tetragonal strontium niobium molybdenum oxide Sr2NbMoO6 in I4/m / HSE06+D3 / cell volume (20 atoms) 251.8 Å³ / volume per atom 12.59 Å³
monoclinic TiGe3O8 in P2/m / PET-MAD-S 1.6 (machine-learned potential) / volume of the conventional unit cell 115.1 Å³ / number of formula units Z 1
orthorhombic Zr3HfTi2Pd6 intermetallic in Cmmm / r2SCAN / unit cell volume (24 atoms) 420.5 Å³
InGa3Al2N6 in P3m1 / PET-OMAD-S (machine-learned potential) / cell volume 140.7 Å³ / number of formula units Z 1 / volume per atom 11.72 Å³
trigonal Ta2Nb2CN in P3m1 / optB86b-vdW / conventional cell volume (6 atoms) 82.69 Å³
InGaSe3 in P63/mmc / LDA / unit cell volume (10 atoms) 239.8 Å³ / volume per atom 23.98 Å³
tetragonal lithium strontium phosphide LiSrP in P4/nmm / PBEsol / unit-cell volume (6 atoms) 126.9 Å³
orthorhombic titanium vanadium oxide TiVO4 in Pnc2 / PET-OMat-S (machine-learned potential) / unit-cell volume 124.4 Å³ / number of formula units Z 2
tetragonal NbMn10Bi5 intermetallic in I422 / PBE / unit cell volume (32 atoms) 615.7 Å³
monoclinic Mg2Zn4Se4TeS in Cm / HSE06 / cell volume V (24 atoms) 588.0 Å³
ScSb3Se4Te2 in Pm / HSE06+D3(BJ) / unit-cell volume (Z = 1) 265.4 Å³
cubic zinc nitride Zn2N in Ia-3 / r2SCAN / cell volume V (72 atoms) 904.3 Å³
orthorhombic ordered BaMg1.5Cd0.5Ge2 in C222 / r2SCAN / cell volume V (20 atoms) 494.7 Å³
rhombohedral MgZn3SeTe3 in R3m / r2SCAN / volume of the unit cell (hexagonal axes) 674.5 Å³ / number of formula units Z 3
ScVO4 in Cmcm / r2SCAN+rVV10 / unit cell volume (Z = 4) 307.9 Å³
cubic TiNi2In intermetallic in Fm-3m / PET-OMat-S (machine-learned potential) / cell volume 229.0 Å³ / number of atoms in the cell 16 / volume per atom 14.31 Å³
Rb2GeH5F in I4mm / PBEsol / volume of the conventional unit cell (18 atoms) 274.3 Å³
hexagonal hafnium ruthenium silicide HfRuSi in P-62m / r2SCAN / conventional cell volume 139.6 Å³ / number of atoms in the cell 9
Sr2PbS3 in P-3m1 / PBEsol / volume of the unit cell 158.4 Å³ / number of atoms in the cell 6
rhombohedral lead magnesium zinc oxide PbMg3Zn20O24 in R3 / HSE06 / unit-cell volume (hexagonal axes, Z = 3) 1761 Å³
ReFeCoGe in F-43m / HISS / unit cell volume (16 atoms) 197.3 Å³
rhombohedral Pb2SSe in R-3m / SevenNet-0 (machine-learned potential) / volume of the conventional unit cell (hexagonal axes) 686.0 Å³ / number of formula units Z 6
monoclinic TaW2 intermetallic in C2/m / r2SCAN / cell volume V 198.5 Å³ / number of atoms in the cell 12
orthorhombic CsK2LiGe2Si2 in Cmcm / r2SCAN / cell volume V 1007 Å³ / number of formula units Z 4